DFT results

We ran r2SCAN+U on tetragonal GaNbVO₆ (space group P4₂nm) and found that its quadrupole coupling size (Nb) is 49.0 MHz, its highest NQR line (Nb) is 8.10 MHz, its field gradient Vzz (V) is 6.87 ×10²¹ V/m², its field gradient's asymmetry (V) is 0.00, its quadrupole coupling size (V) is 8.64 MHz and its highest NQR line (V) is 1.85 MHz.